Calculated properties

Mg$_{17}$CaBa (R3m) was studied in r2SCAN, where its ħω_max equals 39 meV.